First-principles data

- Be2LaNaH8 [P-3, #147]: r²SCAN shifted to the HSE06 gap photon energy hν at the 1 per micron onset of direct absorption 4.53 eV, calculated energy difference ΔE (absorption onset minus band gap) 0.06 eV, photon energy hν at the 10 per micron onset of direct absorption 4.56 eV, absorption coefficient at 589 nm from direct transitions 0.00 per μm, ideal solar cell efficiency for a 0.5 μm thick absorber with direct absorption only 0.0 %
- C6H6B2O4F2 [P-1, #2]: r²SCAN+rVV10 shifted to the HSE06 gap photon energy hν at the 1 per micron onset of direct absorption 3.85 eV, calculated energy difference ΔE (absorption onset minus band gap) 0.01 eV, photon energy hν at the 10 per micron onset of direct absorption 4.15 eV, absorption coefficient at 589 nm from direct transitions 0.00 per μm, ideal solar cell efficiency for a 0.5 μm thick absorber with direct absorption only 0.2 %
- NaPO3 [P-1, #2]: r²SCAN shifted to the HSE06 gap photon energy hν at the 1 per micron onset of direct absorption 7.96 eV, calculated energy difference ΔE (absorption onset minus band gap) 0.76 eV, photon energy hν at the 10 per micron onset of direct absorption 9.03 eV, absorption coefficient at 589 nm from direct transitions 0.00 per μm, ideal solar cell efficiency for a 0.5 μm thick absorber with direct absorption only 0.0 %
- CeKCsF6 [P-31c, #163]: r²SCAN shifted to the HSE06 gap photon energy hν at the 1 per micron onset of direct absorption 5.79 eV, calculated energy difference ΔE (absorption onset minus band gap) 0.26 eV, photon energy hν at the 10 per micron onset of direct absorption 6.03 eV, absorption coefficient at 589 nm from direct transitions 0.00 per μm, ideal solar cell efficiency for a 0.5 μm thick absorber with direct absorption only 0.0 %
- V2MgCu2O8 [P21/c, #14]: r²SCAN shifted to the HSE06 gap photon energy hν at the 1 per micron onset of direct absorption 3.43 eV, calculated energy difference ΔE (absorption onset minus band gap) 0.04 eV, photon energy hν at the 10 per micron onset of direct absorption 3.73 eV, absorption coefficient at 589 nm from direct transitions 0.00 per μm, ideal solar cell efficiency for a 0.5 μm thick absorber with direct absorption only 1.5 %
- LiSiBS4 [I-4, #82]: r²SCAN shifted to the HSE06 gap photon energy hν at the 1 per micron onset of direct absorption 4.52 eV, calculated energy difference ΔE (absorption onset minus band gap) 0.47 eV, photon energy hν at the 10 per micron onset of direct absorption 5.02 eV, absorption coefficient at 589 nm from direct transitions 0.00 per μm, ideal solar cell efficiency for a 0.5 μm thick absorber with direct absorption only 0.0 %
- Sr3Ga3Ge2TaO14 [P321, #150]: r²SCAN shifted to the HSE06 gap photon energy hν at the 1 per micron onset of direct absorption 5.53 eV, calculated energy difference ΔE (absorption onset minus band gap) 0.15 eV, photon energy hν at the 10 per micron onset of direct absorption 5.98 eV, absorption coefficient at 589 nm from direct transitions 0.00 per μm, ideal solar cell efficiency for a 0.5 μm thick absorber with direct absorption only 0.0 %
- Nb2ZnRa3O9 [P-3m1, #164]: r²SCAN shifted to the HSE06 gap photon energy hν at the 1 per micron onset of direct absorption 4.52 eV, calculated energy difference ΔE (absorption onset minus band gap) 0.17 eV, photon energy hν at the 10 per micron onset of direct absorption 4.68 eV, absorption coefficient at 589 nm from direct transitions 0.00 per μm, ideal solar cell efficiency for a 0.5 μm thick absorber with direct absorption only 0.0 %
- Cr2Si2O7 [C2/m, #12]: r²SCAN+U shifted to the HSE06 gap photon energy hν at the 1 per micron onset of direct absorption 4.75 eV, calculated energy difference ΔE (absorption onset minus band gap) 0.10 eV, photon energy hν at the 10 per micron onset of direct absorption 4.92 eV, absorption coefficient at 589 nm from direct transitions 0.00 per μm, ideal solar cell efficiency for a 0.5 μm thick absorber with direct absorption only 0.0 %
- Fe3(PO4)2·4H2O [P21/c]: r²SCAN+U shifted to the HSE06 gap photon energy hν at the 1 per micron onset of direct absorption 4.33 eV, calculated energy difference ΔE (absorption onset minus band gap) 0.18 eV, photon energy hν at the 10 per micron onset of direct absorption 6.52 eV, absorption coefficient at 589 nm from direct transitions 0.00 per μm, ideal solar cell efficiency for a 0.5 μm thick absorber with direct absorption only 0.0 %
- Li3NiB2O6 [P-1, #2]: r²SCAN+U shifted to the HSE06 gap photon energy hν at the 1 per micron onset of direct absorption 3.04 eV, calculated energy difference ΔE (absorption onset minus band gap) 0.00 eV, photon energy hν at the 10 per micron onset of direct absorption 3.07 eV, absorption coefficient at 589 nm from direct transitions 0.00 per μm, ideal solar cell efficiency for a 0.5 μm thick absorber with direct absorption only 4.2 %
- Sn3WP6O24 [R3, #146]: r²SCAN shifted to the HSE06 gap photon energy hν at the 1 per micron onset of direct absorption 4.27 eV, calculated energy difference ΔE (absorption onset minus band gap) 0.06 eV, photon energy hν at the 10 per micron onset of direct absorption 4.52 eV, absorption coefficient at 589 nm from direct transitions 0.00 per μm, ideal solar cell efficiency for a 0.5 μm thick absorber with direct absorption only 0.0 %
- VGaO3 [P63/mmc, #194]: r²SCAN+U shifted to the HSE06 gap photon energy hν at the 1 per micron onset of direct absorption 3.15 eV, calculated energy difference ΔE (absorption onset minus band gap) 0.30 eV, photon energy hν at the 10 per micron onset of direct absorption 5.13 eV, absorption coefficient at 589 nm from direct transitions 0.00 per μm, ideal solar cell efficiency for a 0.5 μm thick absorber with direct absorption only 3.4 %
- P4S6 [P21/m, #11]: r²SCAN+rVV10 shifted to the HSE06 gap photon energy hν at the 1 per micron onset of direct absorption 3.10 eV, calculated energy difference ΔE (absorption onset minus band gap) 0.22 eV, photon energy hν at the 10 per micron onset of direct absorption 3.36 eV, absorption coefficient at 589 nm from direct transitions 0.00 per μm, ideal solar cell efficiency for a 0.5 μm thick absorber with direct absorption only 3.5 %
- SnNiTeO6 [P-31c, #163]: r²SCAN+U shifted to the HSE06 gap photon energy hν at the 1 per micron onset of direct absorption 3.95 eV, calculated energy difference ΔE (absorption onset minus band gap) 0.47 eV, photon energy hν at the 10 per micron onset of direct absorption 5.29 eV, absorption coefficient at 589 nm from direct transitions 0.00 per μm, ideal solar cell efficiency for a 0.5 μm thick absorber with direct absorption only 0.1 %
- C6H4N2O7U [C2]: r²SCAN+rVV10 shifted to the HSE06 gap photon energy hν at the 1 per micron onset of direct absorption 4.21 eV, calculated energy difference ΔE (absorption onset minus band gap) 0.05 eV, photon energy hν at the 10 per micron onset of direct absorption 4.97 eV, absorption coefficient at 589 nm from direct transitions 0.00 per μm, ideal solar cell efficiency for a 0.5 μm thick absorber with direct absorption only 0.0 %
- C6H6ClN [P21/c, #14]: r²SCAN+rVV10 shifted to the HSE06 gap photon energy hν at the 1 per micron onset of direct absorption 5.23 eV, calculated energy difference ΔE (absorption onset minus band gap) 0.05 eV, photon energy hν at the 10 per micron onset of direct absorption 5.56 eV, absorption coefficient at 589 nm from direct transitions 0.00 per μm, ideal solar cell efficiency for a 0.5 μm thick absorber with direct absorption only 0.0 %
- C16H16N2O [P-1, #2]: r²SCAN+rVV10 shifted to the HSE06 gap photon energy hν at the 1 per micron onset of direct absorption 3.08 eV, calculated energy difference ΔE (absorption onset minus band gap) 0.09 eV, photon energy hν at the 10 per micron onset of direct absorption 3.08 eV, absorption coefficient at 589 nm from direct transitions 0.00 per μm, ideal solar cell efficiency for a 0.5 μm thick absorber with direct absorption only 3.4 %
- Rb2Ac2NpS6 [C2/m]: r²SCAN+rVV10 shifted to the HSE06 gap photon energy hν at the 1 per micron onset of direct absorption 2.91 eV, calculated energy difference ΔE (absorption onset minus band gap) 0.09 eV, photon energy hν at the 10 per micron onset of direct absorption 4.02 eV, absorption coefficient at 589 nm from direct transitions 0.00 per μm, ideal solar cell efficiency for a 0.5 μm thick absorber with direct absorption only 3.8 %
- ZrHf7O16 [P-1, #2]: r²SCAN shifted to the HSE06 gap photon energy hν at the 1 per micron onset of direct absorption 5.67 eV, calculated energy difference ΔE (absorption onset minus band gap) 0.09 eV, photon energy hν at the 10 per micron onset of direct absorption 6.45 eV, absorption coefficient at 589 nm from direct transitions 0.00 per μm, ideal solar cell efficiency for a 0.5 μm thick absorber with direct absorption only 0.0 %
- BaNa4Si2Se6 [C2, #5]: r²SCAN+rVV10 shifted to the HSE06 gap photon energy hν at the 1 per micron onset of direct absorption 3.88 eV, calculated energy difference ΔE (absorption onset minus band gap) 0.33 eV, photon energy hν at the 10 per micron onset of direct absorption 4.09 eV, absorption coefficient at 589 nm from direct transitions 0.00 per μm, ideal solar cell efficiency for a 0.5 μm thick absorber with direct absorption only 0.3 %
- AlBa2LiO4 [P21/m, #11]: r²SCAN shifted to the HSE06 gap photon energy hν at the 1 per micron onset of direct absorption 5.66 eV, calculated energy difference ΔE (absorption onset minus band gap) 0.46 eV, photon energy hν at the 10 per micron onset of direct absorption 6.30 eV, absorption coefficient at 589 nm from direct transitions 0.00 per μm, ideal solar cell efficiency for a 0.5 μm thick absorber with direct absorption only 0.0 %
- NbULiO6 [P21/c, #14]: r²SCAN shifted to the HSE06 gap + spin-orbit coupling photon energy hν at the 1 per micron onset of direct absorption 3.68 eV, calculated energy difference ΔE (absorption onset minus band gap) 0.23 eV, photon energy hν at the 10 per micron onset of direct absorption 3.96 eV, absorption coefficient at 589 nm from direct transitions 0.00 per μm, ideal solar cell efficiency for a 0.5 μm thick absorber with direct absorption only 0.7 %
- ErCsP4O12 [P21/c, #14]: r²SCAN shifted to the HSE06 gap (remark: 4f levels left out) photon energy hν at the 1 per micron onset of direct absorption 8.34 eV, calculated energy difference ΔE (absorption onset minus band gap) 0.67 eV, photon energy hν at the 10 per micron onset of direct absorption 8.65 eV, absorption coefficient at 589 nm from direct transitions 0.00 per μm, ideal solar cell efficiency for a 0.5 μm thick absorber with direct absorption only 0.0 %
- C5H9Br4FeN2 [P21, #4]: r²SCAN+rVV10 shifted to the HSE06 gap photon energy hν at the 1 per micron onset of direct absorption 3.15 eV, calculated energy difference ΔE (absorption onset minus band gap) 0.03 eV, photon energy hν at the 10 per micron onset of direct absorption 3.42 eV, absorption coefficient at 589 nm from direct transitions 0.00 per μm, ideal solar cell efficiency for a 0.5 μm thick absorber with direct absorption only 3.1 %
- PbLi2K3F9 [P-3m1, #164]: r²SCAN shifted to the HSE06 gap photon energy hν at the 1 per micron onset of direct absorption 4.58 eV, calculated energy difference ΔE (absorption onset minus band gap) 0.69 eV, photon energy hν at the 10 per micron onset of direct absorption 5.17 eV, absorption coefficient at 589 nm from direct transitions 0.00 per μm, ideal solar cell efficiency for a 0.5 μm thick absorber with direct absorption only 0.0 %
- Ac3YK4O8 [R-3m, #166]: r²SCAN shifted to the HSE06 gap + spin-orbit coupling photon energy hν at the 1 per micron onset of direct absorption 4.71 eV, calculated energy difference ΔE (absorption onset minus band gap) 0.55 eV, photon energy hν at the 10 per micron onset of direct absorption 5.41 eV, absorption coefficient at 589 nm from direct transitions 0.00 per μm, ideal solar cell efficiency for a 0.5 μm thick absorber with direct absorption only 0.0 %
- C12H22N6O10 [P-1]: r²SCAN+rVV10 shifted to the HSE06 gap photon energy hν at the 1 per micron onset of direct absorption 4.72 eV, calculated energy difference ΔE (absorption onset minus band gap) 0.47 eV, photon energy hν at the 10 per micron onset of direct absorption 5.53 eV, absorption coefficient at 589 nm from direct transitions 0.00 per μm, ideal solar cell efficiency for a 0.5 μm thick absorber with direct absorption only 0.0 %
- C9H13ClN2O5 [P-1, #2]: r²SCAN+rVV10 shifted to the HSE06 gap photon energy hν at the 1 per micron onset of direct absorption 4.12 eV, calculated energy difference ΔE (absorption onset minus band gap) 0.06 eV, photon energy hν at the 10 per micron onset of direct absorption 4.29 eV, absorption coefficient at 589 nm from direct transitions 0.00 per μm, ideal solar cell efficiency for a 0.5 μm thick absorber with direct absorption only 0.0 %
- LaCaTlBr6 [P-31c, #163]: r²SCAN shifted to the HSE06 gap + spin-orbit coupling photon energy hν at the 1 per micron onset of direct absorption 4.85 eV, calculated energy difference ΔE (absorption onset minus band gap) 0.43 eV, photon energy hν at the 10 per micron onset of direct absorption 5.20 eV, absorption coefficient at 589 nm from direct transitions 0.00 per μm, ideal solar cell efficiency for a 0.5 μm thick absorber with direct absorption only 0.0 %
- Na2SrAl4Si4O16 [Iba2]: r²SCAN shifted to the HSE06 gap photon energy hν at the 1 per micron onset of direct absorption 7.40 eV, calculated energy difference ΔE (absorption onset minus band gap) 0.78 eV, photon energy hν at the 10 per micron onset of direct absorption 8.16 eV, absorption coefficient at 589 nm from direct transitions 0.00 per μm, ideal solar cell efficiency for a 0.5 μm thick absorber with direct absorption only 0.0 %
- PbTl2Br4 [Pbam, #55]: r²SCAN+rVV10 shifted to the HSE06 gap photon energy hν at the 1 per micron onset of direct absorption 3.58 eV, calculated energy difference ΔE (absorption onset minus band gap) 0.28 eV, photon energy hν at the 10 per micron onset of direct absorption 4.04 eV, absorption coefficient at 589 nm from direct transitions 0.00 per μm, ideal solar cell efficiency for a 0.5 μm thick absorber with direct absorption only 1.0 %